formula & space group & system & functional & magnetic-ion contribution to the states at the poorer edge of the DMFT gap (0 if there is no gap or a wide band sets it) [%] & electronic heat capacity coefficient by DMFT [mJ/(mol K²)] \\
\hline
Sr$_3$Ni$_4$Zn$_4$ & Immm & double counting: fixed, bands: pbesol, kelvin: 600 & PBEsol+DMFT at 600 K with a fixed double counting & 0.00 & 16.1 \\
YCo2GaC & Cmcm & - & r2SCAN+DMFT at 600 K with a fixed double counting & 0.00 & 9.75 \\
Ti2Co3CuGa2 & P4/nmm & double counting: fixed, bands: pbesol, kelvin: 600 & PBEsol+DMFT at 600 K with a fixed double counting & 0.00 & 24.8 \\
Fe$_3$B$_2$ & P4/mbm & - & PBEsol+DMFT at 600 K with a fixed double counting & 0.00 & 104.5 \\
Y9Fe4Ni2 & P-1 & double counting: fixed, bands: r2scan, kelvin: 600 & r2SCAN+DMFT at 600 K with a fixed double counting & 0.00 & 80 \\
Hf$_2$NiAs & P2$_1$/m & - & PBEsol+DMFT at 600 K with a fixed double counting & 0.00 & 6.48 \\
Ti2GaC MAX phase & P63/mmc & - & r2SCAN+DMFT at 600 K with a fixed double counting & 0.00 & 3.04 \\
ZrTiVMn$_3$ & P4mm & - & PBEsol+DMFT at 600 K with a fixed double counting & 0.00 & 47.4 \\
La$_2$Co$_3$NiB$_4$ & C222 & double counting: fixed, bands: r2scan, kelvin: 600 & r2SCAN+DMFT at 600 K with a fixed double counting & 0.00 & 9 \\
Ni$_{11}$S$_{24}$ & P2/m & double counting: fixed, kelvin: 600 & PBEsol+DMFT at 600 K with a fixed double counting & 0.00 & 119 \\
Rb7Ag8F24 & Pm-3m & double counting: following, kelvin: 600 & PBEsol+DMFT at 600 K & 0.00 & 101 \\
Lu$_3$ScV$_4$Ge$_4$ & P4mm & double counting: fixed, bands: r2scan, kelvin: 600 & r2SCAN+DMFT at 600 K with a fixed double counting & 0.00 & 50 \\
Sc$_6$Ni$_2$Rh & Immm & - & PBEsol+DMFT at 600 K with a fixed double counting & 0.00 & 21.96 \\
LuNi$_5$ & P6/mmm & - & r2SCAN+DMFT at 600 K with a fixed double counting & 0.00 & 30.12 \\
MnGa3 & P42/mnm & - & r2SCAN+DMFT at 600 K with a fixed double counting & 0.00 & 14.96 \\
Fe$_2$AlB$_2$ & Cmmm & - & PBEsol+DMFT at 600 K with a fixed double counting & 0.00 & 28.5 \\